r2SCAN predicts that MgAu6Zn5 in Cmmm has an ε′(633 nm) of -13 and an Im(ε) at 633 nm of 16.
r2SCAN predicts that CaTiAs2 in R-3m has an ε′(633 nm) of 3.1 and an Im(ε) at 633 nm of 8.5.
r2SCAN predicts that Sr2PtAu3Zn4 in P-4m2, #115 has an ε′(633 nm) of -14 and an Im(ε) at 633 nm of 16.
r2SCAN predicts that La3Pd4 in Cmcm has an ε′(633 nm) of -1.7 and an Im(ε) at 633 nm of 14.
r2SCAN gives CuPt4S8 in R-3m, #166 an ε′(633 nm) of 9.3 and an Im(ε) at 633 nm of 12.
r2SCAN predicts that Mg2RuGe in P63/mmc, #194 has an ε′(633 nm) of -2.9 and an Im(ε) at 633 nm of 10.
r2SCAN+rVV10 gives ZrAs2Se in P4mm, #99 an ε′(633 nm) of -1.7 and an Im(ε) at 633 nm of 13.
r2SCAN predicts that Zr3NiPt2Zn3 in P-62m, #189 has an ε′(633 nm) of -1.8 and an Im(ε) at 633 nm of 28.